Computed values

r²SCAN run on hexagonal Ge3Sb3Sc10 (space group P-62m) finished: Sc 3d PDOS per atom integrated over occupied states = 1.9, band center ε_3d − EF of occupied Sc states = -1.75 eV, Ge 4s PDOS per atom integrated over occupied states = 1.5, band center ε_4s − EF of occupied Ge states = -8.71 eV, Ge 4p PDOS per atom integrated over occupied states = 3.4, band center ε_4p − EF of occupied Ge states = -2.53 eV
r²SCAN+U run on orthorhombic Cu3O4Ti (space group Pnnm) finished: Cu 3d PDOS per atom integrated over occupied states = 9.5, Cu 3d-band center vs. VBM (occupied states) = -2.63 eV, Ti 3d PDOS per atom integrated over occupied states = 1.9, Ti 3d-band center vs. VBM (occupied states) = -4.47 eV, O 2p PDOS per atom integrated over occupied states = 5.1, O 2p-band center vs. VBM (occupied states) = -3.99 eV
r²SCAN+rVV10 run on triclinic C11H15Cl2NO6 (space group P-1) finished: C 2p PDOS per atom integrated over occupied states = 2.5, C 2p-band center vs. VBM (occupied states) = -5.94 eV, H 1s PDOS per atom integrated over occupied states = 0.6, H 1s-band center vs. VBM (occupied states) = -5.90 eV, O 2p PDOS per atom integrated over occupied states = 4.5, O 2p-band center vs. VBM (occupied states) = -4.23 eV
r²SCAN run on trigonal GaGeSr (space group P3m1) finished: Ga 4s PDOS per atom integrated over occupied states = 1.2, band center ε_4s − EF of occupied Ga states = -7.09 eV, Ga 4p PDOS per atom integrated over occupied states = 2.5, band center ε_4p − EF of occupied Ga states = -3.14 eV, Ge 4s PDOS per atom integrated over occupied states = 1.3, band center ε_4s − EF of occupied Ge states = -9.09 eV